Computed values

When Li2IrF6 in P42/mnm is calculated with DFT (r2SCAN), the effective hole mass parallel to the ab plane is 5.6 m₀. We ran r²SCAN+rVV10 on C4H6CdN8S2 in No. 14 and found that its hole effective mass along the c axis is 0.71 m₀, its hole mass along the b-axis is 5.1 m₀ and its hole effective mass along a* is 50 m₀. When Rb2Cu2ZrTe4 in No. 21 is calculated with r²SCAN+rVV10, the hole mass along the b-axis is 0.47 m₀, the effective mass of holes in the a direction is 1.2 m₀ and the hole effective mass along the c axis is 1.3 m₀. When NaAuUS3 in No. 63 is calculated with DFT (r2SCAN), the hole effective mass along the c axis is 18 m₀ and the effective mass of holes in the a direction is 22 m₀. When mercury dibromide (HgBr2) in No. 164 is calculated with r²SCAN+rVV10, the effective hole mass parallel to the ab plane is 0.92 m₀ and the hole effective mass along the c axis is 2.2 m₀. When Sr2CaAsN in No. 74 is calculated with r²SCAN+rVV10, the effective mass of holes in the a direction is 0.23 m₀, the hole effective mass along the c axis is 0.78 m₀ and the hole mass along the b-axis is 0.87 m₀. When Sc2CrNpO8 in Cmmm is calculated with DFT (r2SCAN), the effective mass of holes in the a direction is 12 m₀, the hole mass along the b-axis is 13 m₀ and the hole effective mass along the c axis is 20 m₀. We ran r²SCAN+rVV10 on C30H34P2S2 in P1 and found that its hole mass along the b-axis is 2.9 m₀ and its effective mass of holes at 11° to the a-axis is 38 m₀. When Zn3Sn2O7 in Cmc21 is calculated with DFT (r2SCAN), the effective mass of holes in the a direction is 1.2 m₀, the hole effective mass along the c axis is 5.5 m₀ and the hole mass along the b-axis is 7.3 m₀. When CsCaInCl6 in No. 149 is calculated with r²SCAN+rVV10, the effective hole mass parallel to the ab plane is 19 m₀ and the hole effective mass along the c axis is 30 m₀. When thortveitite-type dicalcium diarsenate is calculated with DFT (r2SCAN), the hole effective mass at 38° from the c axis is 2.8 m₀, the hole mass along the b-axis is 3.3 m₀ and the hole mass 38° off the bc-plane normal is 4.2 m₀. We ran DFT (r2SCAN) on Cs2TiO(P2O7) in Pnma and found that its hole mass along the b-axis is 2.7 m₀. We ran r²SCAN+rVV10 on RaSn2O2(OH)2 in P21/m and found that its hole mass along the b-axis is 1.4 m₀, its hole mass 3° off the bc-plane normal is 1.6 m₀ and its hole effective mass at 3° from the c axis is 5.9 m₀. When Ac2Cu2O5 in No. 12 is calculated with DFT (r2SCAN), the hole mass along the b-axis is 0.39 m₀, the effective mass of holes at 15° to the a-axis is 13 m₀ and the mh at 15° to the (001) plane normal is 42 m₀. We ran DFT (r2SCAN) on BaBi2Al2O7 in No. 155 and found that its effective hole mass parallel to the ab plane is 13 m₀ and its hole effective mass along the c axis is 7.4 m₀. We ran r²SCAN+rVV10 on K3USb3Se8 in No. 166 and found that its effective hole mass parallel to the ab plane is 4.8 m₀.